Simulation summary

DFT-PBEsol predicts that tetragonal HfPtPdAu (I4̄m2) has an elastic constant C13 of 169.8 GPa, an elastic constant C33 of 313.0 GPa, an elastic constant C44 of 108.2 GPa, a Poisson's ratio (Hill average) of 0.320, a longitudinal speed of sound in a polycrystal of 4.364 km/s and a transverse speed of sound in a polycrystal of 2.247 km/s.
DFT (LDA) gives trigonal Al₃P₂As (P3m1) an elastic constant C13 of 45.86 GPa, an elastic constant C33 of 163.8 GPa, an elastic constant C44 of 39.71 GPa, a Poisson's ratio (Hill average) of 0.275, a Vickers hardness (empirical estimate) of 6.821 GPa and a longitudinal speed of sound in a polycrystal of 7.089 km/s.
DFT-r2SCAN predicts that tetragonal Hg₂Mg₃S₄Se (I4̄m2) has an elastic constant C13 of 50.46 GPa, an elastic constant C33 of 66.63 GPa, an elastic constant C44 of 25.68 GPa, a Poisson's ratio (Hill average) of 0.361, a longitudinal speed of sound in a polycrystal of 4.196 km/s and a transverse speed of sound in a polycrystal of 1.959 km/s.
rev-vdW-DF2 predicts that C5P4 (R3c) has an elastic constant C13 of 2.63 GPa, an elastic constant C33 of 17.19 GPa, an elastic constant C44 of 5.58 GPa and a Poisson's ratio (Hill average) of 0.238.
DFT-PBEsol gives CuScSe2 (P3m1) an elastic constant C13 of 53.95 GPa, an elastic constant C33 of 127.6 GPa, an elastic constant C44 of 24.82 GPa, a Poisson's ratio (Hill average) of 0.330, a longitudinal speed of sound in a polycrystal of 4.716 km/s and a transverse speed of sound in a polycrystal of 2.374 km/s.
DFT-PBEsol gives rhombohedral Mg₅S₂Se₂Te (R3m) an elastic constant C13 of 33.15 GPa, an elastic constant C33 of 75.84 GPa, an elastic constant C44 of 12.05 GPa, a Poisson's ratio (Hill average) of 0.359, a longitudinal speed of sound in a polycrystal of 4.723 km/s and a transverse speed of sound in a polycrystal of 2.213 km/s.
DFT-PBEsol gives trigonal CdHgZnS₃ (P3m1) an elastic constant C13 of 47.34 GPa, an elastic constant C33 of 115.5 GPa, an elastic constant C44 of 17.45 GPa, a Poisson's ratio (Hill average) of 0.360, a longitudinal speed of sound in a polycrystal of 4.003 km/s and a transverse speed of sound in a polycrystal of 1.871 km/s.
DFT-PBEsol gives Hf2RuNi (P4/mmm) an elastic constant C13 of 136.7 GPa, an elastic constant C33 of 257.8 GPa, an elastic constant C44 of 66.10 GPa, a Drude plasma energy (mean over directions) of 5.057 eV, a Drude plasma energy (in the basal plane) of 4.664 eV and a Drude plasma energy (along c) of 5.765 eV.